Ca3Al8 (Immm) | r²SCAN | colour CIELAB (L*): 80 | colour CIELAB (a*): -1 | colour CIELAB (b*): -4 | colour CIELAB (C*): 4
TiFeZn (I4mm) | r²SCAN | resistivity times mean free path along worst axis: 38.3 ×10⁻¹⁶ Ω m² | spin polarisation of current: 12 %
Hf₄AuGaN₂ (P6̄m2) | r²SCAN | colour CIELAB (L*): 79 | colour CIELAB (a*): 0.00 | colour CIELAB (b*): 3 | colour CIELAB (C*): 3
C₁₄H₉Cl₃N₂ (P1̄) | r2SCAN+rVV10 | energy above hull: 308 meV/atom | cohesive energy: 5.13 eV/atom | density: 1.67 g/cm³
Ag₈Al (I4/mmm), in the unit cell of Ag₈Pb | BLYP (remark: doubtful) | density of states within about 0.2 eV of the Fermi level: 0.328 states/eV per atom
P-4m2 AlInAs2(001) [zincblende (100)] on R-3m RbNdO2(10-14) | r2SCAN+rVV10 with HSE06 band edges (remark: 4f levels left out) | valence offset (film less substrate): 1.59 eV | conduction offset (film less substrate): -1.80 eV
SrCrC (P4/nmm) | r2SCAN+rVV10 | interband ε2 (0.5 eV): 34 | interband ε2 (0.75 eV): 21 | interband ε2 (1 eV): 13 | interband ε2 (1.25 eV): 16 | interband ε2 (1.5 eV): 9.6 | interband ε2 (2 eV): 8.4
Li₂SrGeS₄ (I4̄2m), antisite Li on the Sr sublattice (LiSr) | r2SCAN with HSE06 band edges | transition level above valence band (+1/0): 0.27 eV | transition level below conduction band (+1/0): 2.97 eV | transition level above valence band (0/-1): 0.47 eV | transition level below conduction band (0/-1): 2.78 eV
YNi₂Zn₃ (P6/mmm) | r²SCAN | volume: 15.0 Å³ per atom
ScHBrCl (P63mc) | r2SCAN+rVV10 | mean phonon frequency (Sc): 235 cm-1 | mean phonon frequency (H): 1119 cm-1 | mean phonon frequency (Br): 134 cm-1 | mean phonon frequency (Cl): 193 cm-1
BaC2S2O6F6 (C2/c), holes | HSE06 with spin–orbit coupling (remark: The holes are so heavy that they may hop rather than move in bands, which the calculation assumes) | highest power factor over relaxation time (300 K): 8.8 ×10¹⁰ W/(m K² s) | highest power factor over relaxation time (600 K): 10 ×10¹⁰ W/(m K² s) | highest power factor over relaxation time (900 K): 10 ×10¹⁰ W/(m K² s)
NiPtAl₂ (P4/mmm), -1.6% strain applied along the [001] axis | r²SCAN | lattice constant a: 4.087 Å | lattice constant c: 3.156 Å | density: 9.693 g/cm³ | mean distance to the nearest neighbour: 2.582 Å | shortest distance from Pt to its first shell of neighbours: 2.582 Å | longest distance from Pt to its first shell of neighbours: 3.156 Å